Calculations on K2SiS4 in P-1 with r²SCAN yield a Debye sound velocity of 2.41 km s⁻¹, a max. P-wave velocity V_P over all directions of 4.39 km s⁻¹, a minimum acoustic velocity v_min over all propagation directions of 1.71 km s⁻¹, a polycrystalline specific acoustic impedance ρv_L of 8.1 MRayl and a Cahill–Watson–Pohl κ_L,min at T = 300 K of 0.49 W/m·K.
With r2SCAN+rVV10, we obtain for InGeTe in R-3m a Debye sound velocity of 1.98 km s⁻¹, a max. P-wave velocity V_P over all directions of 3.65 km s⁻¹, a minimum acoustic velocity v_min over all propagation directions of 1.48 km s⁻¹, a polycrystalline specific acoustic impedance ρv_L of 17.4 MRayl and a Cahill–Watson–Pohl κ_L,min at T = 300 K of 0.37 W/m·K.
Calculations on Mg2SeS in P-4m2 with r²SCAN yield a Debye sound velocity of 2.96 km s⁻¹, a max. P-wave velocity V_P over all directions of 5.85 km s⁻¹, a minimum acoustic velocity v_min over all propagation directions of 1.98 km s⁻¹, a polycrystalline specific acoustic impedance ρv_L of 14.8 MRayl and a Cahill–Watson–Pohl κ_L,min at T = 300 K of 0.65 W/m·K.